1. Rh2SrSiGe in Cm: HSE06 calculated band gap 0.0 eV
2. B2Cl3I3 in Pm, at 4.5 GPa: rVV10 calculated band gap 2.2 eV
3. Th4N2Bi2SO in C222, +1% biaxial strain in the (100) plane: HSE06 calculated band gap 0.6 eV
4. U3NiO10 in P-1: HSE06 calculated band gap 3.4 eV
5. W2Sb3 in C2/m: SOGGA calculated band gap 0.0 eV
6. Sn2Zn2Sb3As in C2: r2SCAN+rVV10 calculated band gap 0.1 eV
7. VW3N4 in Pm: HSE06 calculated band gap 0.0 eV
8. YScTa2Ir4Sb4 in P21, 2 + 2 superlattice: r²SCAN calculated band gap 0.9 eV